First-principles data

Fr2Be3S4 in Ibam by r²SCAN + SOC => energy separation of the spin-split valence bands 0.00 meV, valence-band spin-splitting coefficient α 0.00 eV Å, conduction-band spin splitting Δc 0.00 meV, spin-splitting coefficient α for conduction electrons 0.00 eV Å
RaSr(O2)2 in C2/m by r²SCAN + SOC => energy separation of the spin-split valence bands 0.00 meV, valence-band spin-splitting coefficient α 0.00 eV Å, conduction-band spin splitting Δc 0.00 meV, spin-splitting coefficient α for conduction electrons 0.00 eV Å
La2MgPtO6 in R-3 by r²SCAN + SOC => energy separation of the spin-split valence bands 0.00 meV, valence-band spin-splitting coefficient α 0.00 eV Å, conduction-band spin splitting Δc 0.00 meV, spin-splitting coefficient α for conduction electrons 0.00 eV Å
C5H12ClGaO in P21/c by r²SCAN + SOC => energy separation of the spin-split valence bands 0.00 meV, valence-band spin-splitting coefficient α 0.00 eV Å, conduction-band spin splitting Δc 0.00 meV, spin-splitting coefficient α for conduction electrons 0.00 eV Å